Compound & Symmetry & Theory & Remark & Result \\
\hline
BAl₄Sb₅ & No. 82 & MACE-MPA-0 (machine-learned potential) & - & unit cell volume 548.8 Å³; number of formula units Z 2; volume per atom 27.44 Å³ \\
HfFeNi₄ & No. 160 & PET-OMat-S (machine-learned potential) & - & cell volume (hexagonal axes, 18 atoms) 226.8 Å³ \\
thiourea (CH4N2S) & Pnma & r2SCAN+D3(BJ) & - & unit-cell volume (Z = 4) 334.3 Å³; volume per atom 10.45 Å³ \\
NaLi₂P & No. 160 & DFT-HSE06 & - & unit cell volume (hexagonal axes, 12 atoms) 231.9 Å³; volume per atom 19.33 Å³ \\
BaAgSb & No. 194 & DFT-PBEsol & - & cell volume 181.9 Å³; number of atoms in the cell 6 \\
pyrite-type GeN₂ & - & DFT-r2SCAN & - & volume of the unit cell (Z = 4) 102.4 Å³ \\
Mn₂NiCu & No. 225 & DFT-r2SCAN & - & unit cell volume (16 atoms) 204.5 Å³ \\
MoTaAs₃ & No. 12 & DFT-r2SCAN & - & cell volume (20 atoms) 368.7 Å³; volume per atom 18.43 Å³ \\
SrNi3Sb2As & P42/mmc & DFT-r2SCAN & - & conventional cell volume (14 atoms) 306.0 Å³ \\
ordered Sr₁.₅Ca₃.₅Zn₂ & No. 12 & DFT-r2SCAN & - & unit cell volume (28 atoms) 992.6 Å³ \\
Cu₂CdSnS₂Se₂ & No. 5 & AM05 & - & unit cell volume (16 atoms) 360.6 Å³ \\
Hf₄GeC₃ & No. 194 & DFT-r2SCAN & - & unit cell volume 226.9 Å³; number of formula units Z 2 \\
Ir3PbBi2 & P6/mmm & DFT-r2SCAN & - & unit cell volume (Z = 1) 132.7 Å³ \\
Sb₃AsNb₄O₁₆ & No. 1 & r2SCAN50+SOC & doubtful: the cell isn't fully relaxed & volume of the unit cell (24 atoms) 332.2 Å³; volume per atom 13.84 Å³ \\
GaZn & P-6m2 & DFT-PBE & doubtful: it relaxed to a cell whose proportions differ from the given one's by over 8% & conventional cell volume (Z = 1) 34.55 Å³ \\
In4B4P2Sb5As & Fmm2 & DFT-r2SCAN & - & volume of the conventional unit cell (Z = 4) 1478 Å³ \\
Mg2SnCdS4 & C2/m & DFT (LDA) & - & cell volume V (Z = 2) 309.8 Å³ \\
WBi & No. 115 & r2SCAN+rVV10 & - & cell volume V (80 atoms) 1953 Å³; volume per atom 24.41 Å³ \\
foordite tin niobate & - & DFT-PBEsol & - & cell volume V (36 atoms) 463.8 Å³ \\
In₂Sc₃AlN₆ & No. 6 & LAK & - & conventional cell volume 139.1 Å³; number of formula units Z 1 \\
La2NiO4 & I4/mmm & DFT-r2SCAN & - & unit cell volume 187.7 Å³; number of formula units Z 2 \\
NaSb(PO₄)₂ & No. 148 & DFT-r2SCAN & - & unit cell volume (hexagonal axes) 464.8 Å³; number of formula units Z 3; volume per atom 12.91 Å³ \\
tungsten diboride & No. 166 & mBEEF & - & conventional cell volume (hexagonal axes) 161.4 Å³; number of formula units Z 6 \\
Co₈Fe₅RuNi₂ & No. 42 & DFT-PBEsol & - & cell volume V (64 atoms) 692.0 Å³; volume per atom 10.81 Å³ \\
Al₅Si & No. 65 & DFT-r2SCAN & - & cell volume V (Z = 2) 186.0 Å³ \\
TiNiSi-type MnNiSi & - & r2SCAN+rVV10 & - & unit-cell volume (Z = 4) 142.3 Å³ \\
lutetium orthoniobate & No. 65 & DFT-PBEsol & - & unit cell volume (Z = 2) 152.2 Å³; volume per atom 12.69 Å³ \\
GdLuO₃ & No. 148 & DFT-r2SCAN & - & conventional cell volume (hexagonal axes) 432.6 Å³; number of formula units Z 6 \\
Al₅InAs₆ & No. 162 & PET-OMat-S (machine-learned potential) & - & unit cell volume 235.7 Å³; number of formula units Z 1; volume per atom 19.64 Å³ \\
Ag₂CuSn & No. 31 & SevenNet-0 (machine-learned potential) & - & unit cell volume (Z = 2) 142.3 Å³ \\
Ga₁₈O₁₉(AsO₄)₅(NO₃) & No. 1 & r2SCANh & - & unit cell volume (66 atoms) 736.6 Å³; volume per atom 11.16 Å³ \\
Ir₅Pd & No. 65 & DFT-r2SCAN & - & unit cell volume (Z = 2) 171.7 Å³ \\